When manganese distannide (MnSn<sub>2</sub>) (space group #140) is calculated with r2SCAN, the incompressibility is 56 GPa.
When the potassium cadmium phosphide K<sub>4</sub>CdP<sub>2</sub> (space group #166) is calculated with r2SCAN+rVV10, the cell volume per atom is 35.4 Å3/atom.
We ran r2SCAN on the Ti-Rh compound Ti<sub>3</sub>Rh<sub>5</sub> (space group #55) and found that its average frequency weighted by the Ti partial VDOS is 218 cm⁻¹ and its average frequency weighted by the Rh partial VDOS is 150 cm⁻¹.
We ran PET-OMat-S (machine-learned potential) on Y2Ni2Cu (space group Immm) and found that its frequency of the lowest Γ-point optical mode (negative values denote imaginary frequencies) is 110.7 cm⁻¹.
We ran r2SCAN+rVV10 on the (110) surface of vanadium telluride V<sub>2</sub>Te<sub>9</sub> (space group #15) (top layer 2 Te, then V, from the bulk band edges) and found that its surface electron affinity is 4.63 eV.
When C14H14CdO8 (space group P-1) is calculated with r2SCAN+rVV10, the incompressibility is 24 GPa.
When the Ta-Cr-Fe compound Ta<sub>2</sub>CrFe<sub>3</sub> (space group #166) is calculated with r2SCAN, the elastic tensor component C<sub>11</sub> is 360 GPa, the elastic tensor component C<sub>12</sub> is 142 GPa, the elastic tensor component C<sub>13</sub> is 114 GPa, the elastic tensor component C<sub>33</sub> is 336 GPa, the elastic tensor component C<sub>44</sub> is 90.1 GPa and the elastic tensor component C<sub>14</sub> is 14.0 GPa.
We ran r2SCAN+rVV10 on silver indium telluride (AgInTe<sub>2</sub>) (space group #33) and found that its incompressibility is 44 GPa. When AgInTe2 (chalcopyrite, I-42d) is measured, the bulk modulus is 29.6 GPa.
When the hafnium zirconium bismuth phosphide HfZrBiP (space group #186) is calculated with r2SCAN, the real part of the relative permittivity at 633 nm is 5.1 and the imaginary part of the dielectric constant at a wavelength of 633 nm is 17.
When Lu2GeO5 (space group C2/c) is calculated with r2SCAN, the Wulff shape elongation is 1.096, the degree of flatness of the equilibrium particle shape is 1.02, the fractional area of the dominant set of symmetry-equivalent faces on the Wulff polyhedron is 29 %, the average surface energy γ<sub>avg</sub> of the Wulff particle is 1.15 J/m^2, the formation energy ΔE<sub>f</sub> for a 5 nm crystallite is -3.011 eV atom⁻¹ and the particle sphericity from the Wulff construction is 0.92.
When the cesium platinum sulfide Cs<sub>4</sub>Pt<sub>3</sub>S<sub>5</sub> (space group #167) is calculated with HSE06, the calculated VBM–CBM gap is 2.82 eV.
When the hafnium zirconium chromium carbide HfZr<sub>2</sub>CrC<sub>4</sub> (space group #12) is calculated with PBEsol, the frequency of the lowest Γ-point optical mode (negative values denote imaginary frequencies) is 133.9 cm⁻¹.
When the Sr-Co-Ir-In compound Sr<sub>2</sub>CoIrIn<sub>4</sub> (space group #38) is calculated with PET-OMat-S (machine-learned potential) (remark: without LO-TO splitting), the highest phonon wavenumber at q = 0 (without LO–TO splitting) is 159 cm⁻¹.
When the (11-1) surface of magnesium gallium fluoride MgGa<sub>2</sub>F<sub>6</sub> (space group #15) (top layer half a layer of Ga<sub>2</sub>F<sub>2</sub>, then Ga, from the bulk band edges) is calculated with HSE06, the surface electron affinity is 2.34 eV.
We ran HSE06 + spin-orbit coupling on Ba<sub>5</sub>Bi<sub>2</sub>OTe (space group #123) and found that its intrinsic charge-carrier density (n<sub>i</sub>, 300 K) is 1.8e+15 cm⁻³, its intrinsic charge-carrier density (n<sub>i</sub>, 600 K) is 2.5e+17 cm⁻³ and its intrinsic charge-carrier density (n<sub>i</sub>, 900 K) is 1.9e+18 cm⁻³.
When the fergusonite lanthanum niobate (110) surface (9.8 Å slab) is calculated with HSE06, the VBM depth below vacuum is 6.16 eV.